| Formula | Space group | System | Functional | Remark | Result |
|---|---|---|---|---|---|
| Sn2Zn2Sr | P4/nmm, no. 129 | - | r2SCAN | - | N(EF) 0.21 per eV per atom |
| Ga13Te32Se55 glass (at.%) | - | - | r²SCAN+rVV10 | a learned potential made the glass | mass density ρm 4.971 g/cm3; Young modulus 18.2 GPa; average coordination number 2.45; average bond length d_avg 2.528 angstrom; formation energy -0.128 eV atom⁻¹ |
| Hg4Mg2SSe5 | P3m1, no. 156 | under biaxial strain of -1% in the (0001) plane | r2SCAN | - | atomic volume 27.6 Å³ per atom |
| CsRbInGaO4 | I-4 | - | r2SCAN | - | a-axis lattice constant 6.054 angstrom; c 8.158 angstrom; mass per unit volume 5.186 g/cm3; average distance from each atom to its closest neighbor 2.156 angstrom; min. Cs–1NN distance 2.944 angstrom; maximum distance from Cs to its first-shell neighbors 2.944 angstrom |
| AuSbSe | C2/c, no. 15 | - | r²SCAN+rVV10 | - | electron effective mass m* 0.23 m_0 |
| Ta6Mo | R-3m | - | r2SCAN | - | N(EF) 1.10 per eV per atom |
| TiInPbBr6 | P1, no. 1 | - | r²SCAN+U+rVV10 | - | energy above the convex hull 27 meV per atom; mass per unit volume 5.11 g/cm3; formation energy with SOC -1.096 eV atom⁻¹ |
| CaGeO3 wollastonite | P-1, no. 2 | H interstitial defect (H(i)), under the most favorable growth conditions for the defect | r²SCAN with HSE06 band edges | - | defect formation energy at the valence band maximum (q = +1) -2.53 eV; defect formation energy at the valence band maximum (q = -1) 5.50 eV |
| LiGe | P4_2/n, no. 86 | - | r²SCAN+rVV10 | - | enthalpy of formation -0.10 eV atom⁻¹ |
| Ba3AlB3O9 | R-3, no. 148 | electron self-trapping | r2SCAN | - | self-trapping energy 0.78 eV; trap level below the conduction band edge 2.55 eV; distortion energy E_dist 1.77 eV |
| Pd2TbGe2 | I4/mmm, no. 139 | neutral Tb vacancy defect (v(Tb)), terbium-rich environment | r2SCAN | - | formation energy 4.30 eV |
| InRh4Sc5 | P4/mmm, no. 123 | - | r2SCAN | - | average Bader volume of Sc 10.7 Å³; average Bader volume of Rh 23.7 Å³; average Bader volume of In 29.0 Å³ |
| KNa2NpO4 | Fmmm | - | r²SCAN+U | - | average Bader volume of K 17.3 Å³; average Bader volume of Na 8.3 Å³; average Bader volume of Np 16.0 Å³; average Bader volume of O 16.1 Å³ |
| ordered Mg0.25Zn0.75S0.25Te0.75 | Amm2, no. 38 | uniaxial strain ε = -1% along [100] | GW (G0W0 from PBE) | - | computed band-gap energy 1.33 eV |
| PtV4 | R-3m, no. 166 | - | r²SCAN+SOC | - | enthalpy of formation -0.33 eV atom⁻¹ |
| Rh2Ba6Se | Pnnm, no. 58 | - | r2SCAN | - | energy above the convex hull 73 meV per atom; cohesive energy 3.48 eV atom⁻¹; mass per unit volume 4.66 g/cm3 |
| AgGaSe2O8 | C2/m, no. 12 | - | HSE06 | - | ε∞ 3.11; n 1.76; double refraction 0.045; sub-gap reflectivity R 0.076; electronic polarisability 15.7 Å³ per formula unit |
| cadmium sulfide (0001) contacted by niobium | - | - | r²SCAN with HSE06 band edges | this method failed a lab check: a barrier's change between two contacts on one III–V crystal; this method failed a lab check: a barrier's change between two nitrides or other such compounds on Si or Ge | barrier height ΦBn -0.18 eV; barrier height ΦBp 2.35 eV |
| ZrAs2O6F2 | P-3m1 | on the lattice of ZrP2O6F2 | HSE06+D3 | - | lowest ω_opt(Γ) (< 0 if imaginary) -114.0 cm^-1 |
| SnGa6Mg | P4/mmm, no. 123 | - | r2SCAN | - | free-carrier plasma frequency 9.01 eV; RMS Fermi velocity 12.9 ×10⁵ m/s; interconnect figure of merit ρλ 8.18 ×10⁻¹⁶ Ω m²; minimum plasma energy ħω_p 8.84 eV; maximum plasma frequency 9.09 eV; resistivity scaling figure of merit ρλ for the best axis 8.15 ×10⁻¹⁶ Ω m² |
| PtPdMg4La2 | Amm2, no. 38 | - | r2SCAN | - | Pt 5d orbital occupancy per atom 9.2; occupied Pt 5d band centre relative to EF -3.47 eV |
| SrCd6Zn4 | P-6m2 | - | PBEsol | - | computed band-gap energy 0.00 eV |
| SrSn4Se6 | P1 | - | r²SCAN+rVV10 | - | ratio of bulk modulus to shear modulus 1.88; speed of longitudinal sound waves 2.77 km s⁻¹; transverse sound velocity 1.55 km s⁻¹; average sound speed v_avg 1.72 km s⁻¹; Debye characteristic temperature 166 K; minimum lattice thermal conductivity κ_min 0.34 W/(m·K) |
| ordered Sn0.5Ge0.5 | P3m1, no. 156 | - | GFN1-xTB (tight binding) | - | lowest ω_opt(Γ) (< 0 if imaginary) 22.08 cm^-1 |